Calculated properties

PBEsol+DMFT predicts that RuAl3 (P63/mmc) (-2% biaxial strain in the (11-20) plane) has a largest lasting moment of a d shell in the paramagnet of 0.037 μB, a largest instantaneous moment of a d shell of 1.347 μB and a mass enhancement of the quasiparticles of 1.049.

PBEsol+DMFT gives Mo₆IrAl intermetallic (Pm3̄) a largest lasting moment of a d shell in the paramagnet of 0.106 μB, a largest instantaneous moment of a d shell of 1.763 μB and a mass enhancement of the quasiparticles of 1.095.

PBEsol+DMFT gives the (100) facet of Pd₃Ni intermetallic (I4/mmm) (3.8 Å film) a largest lasting moment of a d shell in the paramagnet of 0.881 μB and a largest instantaneous moment of a d shell of 1.069 μB.

PBEsol+DMFT gives barium copper manganese telluride (BaCuMnTe₃) (P2₁/m) (on the lattice of BaCuMnSe3) a largest lasting moment of a d shell in the paramagnet of 2.554 μB and a largest instantaneous moment of a d shell of 2.886 μB.

PBEsol+DMFT predicts that MgTi intermetallic (Cmme) has a largest lasting moment of a d shell in the paramagnet of 0.142 μB, a largest instantaneous moment of a d shell of 1.712 μB and a mass enhancement of the quasiparticles of 1.181.

PBEsol+DMFT predicts that WC-type molybdenum phosphide has a largest lasting moment of a d shell in the paramagnet of 0.000 μB, a largest instantaneous moment of a d shell of 1.715 μB and a mass enhancement of the quasiparticles of 1.091.

PBEsol+DMFT gives silver titanium sulfide (Ag₂TiS₃) (Cmc2₁) (on the lattice of Ag2GeS3) a largest lasting moment of a d shell in the paramagnet of 0.000 μB and a largest instantaneous moment of a d shell of 1.484 μB.

PBEsol+DMFT gives yttrium titanium iron germanide (Y₂TiFe₃Ge₄) (C222) (on the lattice of Y2MnFe3Ge4) a largest lasting moment of a d shell in the paramagnet of 1.260 μB, a largest instantaneous moment of a d shell of 2.027 μB and a mass enhancement of the quasiparticles of 2.283.